Simulation summary

Calculations on LaScNi4 (#216) with r2SCAN meta-GGA yield a net magnetic moment μ of 0.00 Bohr magnetons per atom. With r2SCAN meta-GGA, we obtain for MnNiSb (#166) a maximum magnetic moment on an individual atom of 4.00 μB, a magnetization of 0.95 T, a Fermi-level spin polarization magnitude of 39 % and an energy advantage of parallel spin alignment over the best alternative arrangement of 63 meV per magnetic atom. In the lab, MnNiSb (C1b, F-43m) shows a saturation magnetisation of 0.929 T. In the lab, MnNiSb (half-Heusler, F-43m) shows an ordered moment of 3.85 μB (for Mn, spin moment only, XMCD sum rules).